DFT results

[r²SCAN+rVV10] TlRhCl₆ (C2): unit-cell volume = 399.5 Å³, number of atoms in the cell = 16, volume per atom = 24.97 Å³
[MACE-MPA-0 (machine-learned potential)] VIr₂Al₈ (Immm): unit-cell volume = 327.6 Å³, number of atoms in the cell = 22, volume per atom = 14.89 Å³
[DFT (PBE)] BeGeAs₂ (Cm): unit-cell volume = 163.4 Å³, number of atoms in the cell = 8, volume per atom = 20.42 Å³
[rSCAN] V₂AuAl (I4/mmm): unit-cell volume (Z = 2) = 114.7 Å³